compound	space group	system	functional	remark	result
MgSe2Zn	Cm	Li replacing Mg, 2a site (0, 0, 0), most favorable growth conditions for the defect	r2SCAN+rVV10 with HSE06 band edges	further charges may be stable	defect formation energy with E_F halfway between the VBM and CBM 0.09 eV
LaNi4P3	P4/mmm	-	DFT (r2SCAN)	-	formation energy from the elements -0.8 eV/atom